Calculated properties

Crystal  Symmetry  Case  Method  Result
C17H23NO4  P1  -  r2SCAN+rVV10 shifted to the HSE06 gap  energy at which direct absorption first reaches 1 per micrometre 5.42 eV; computed excess of the optical onset over the energy gap 0.24 eV; energy at which direct absorption first reaches 10 per micrometre 5.77 eV; α_dir(589 nm) 0.00 per μm; ideal PCE at 0.5 μm absorber thickness (direct transitions only) 0.0 %
Pb5Ga3F19  I4cm, no. 108  -  DFT (r2SCAN)  Ga 4p orbital occupancy per atom 0.6; gallium 4p band centre (filled states only, valence band top at zero) -4.24 eV; F 2p orbital occupancy per atom 5.6; fluorine 2p band centre (filled states only, valence band top at zero) -2.74 eV
TiNi5  Cmmm, no. 65  -3% [001] uniaxial strain  SOGGA  computed E_gap 0.00 eV
Pd2Au5In  Pbam, no. 55  -  DFT (r2SCAN)  Pd-4d N(EF) per eV per Pd atom 0.24; Au-5d N(EF) per eV per Au atom 0.064; In-5s N(EF) per eV per In atom 0.11; In-5p N(EF) per eV per In atom 0.34